DFT results

Formula & Space group & Method & Atomic volume [A^3/atom] \\
\hline
francium cesium titanium chloride (FrCsTiCl$_6$) & F-43m & r²SCAN+D3(BJ) & 30 \\
CuInOTe & P4/nmm & r²SCAN & 18 \\